DFT results

We ran r2SCAN+rVV10 on Cu3NiSr2Si2(11-20) (space group P3m1) (10.2 Å slab) and found that its work function is 3.45 eV.
When Ga5Co4Mn(1 0 0) (space group P4/mmm) (outermost layer MnCo4, subsurface 5 Ga) is calculated with r²SCAN, the work function is 4.13 eV.